Calculated properties

crystal & symmetry & functional & remark & magnetic moment per formula unit [μB] \\
\hline
Nd3SiN & No. 221 & PBEsol+U+SOC & another spin order may be lower & 9.40 \\
Pt6CaB4 & No. 164 & r²SCAN & - & 0.00 \\
IrPrSi & No. 129 & r²SCAN & other calculations of this phase find no net moment & 2.42 \\
LiY7Ir16O48 & Cm & r²SCAN & - & 0.00 \\